Simulation summary

At the DFT (r2SCAN) level, HfFeCo<sub>2</sub>B [P4/mmm, No. 123] shows an E<sub>hull</sub> of 269 meV per atom, a cohesion energy of 5.56 eV per atom, a D(E<sub>F</sub>) of 0.46 per eV per atom, a band value of the electronic specific heat coefficient of 5.35 mJ/(mol K²), a ρ<sub>calc</sub> of 10.63 g/cm³ and a heat of formation with spin-orbit effects included of -0.232 eV per atom.
According to r²SCAN, harmonic, Sr2Hf7O16 [R-3] has a lattice vibrational entropy (r2SCAN, T = 298 K) of 508 J/(mol K), a highest zone-centre mode frequency from r²SCAN, neglecting LO–TO splitting of 788 1/cm, a phonon ω<sub>min</sub> (r2SCAN, negative if imaginary, else 0) of 0 1/cm, a lowest Γ-point optical phonon frequency (r2SCAN, negative if imaginary) of 97 1/cm, a mode-averaged phonon frequency ω<sub>avg</sub> from the r2SCAN meta-GGA of 345 1/cm and a zero-point energy (r2SCAN) of 64.2 meV per atom.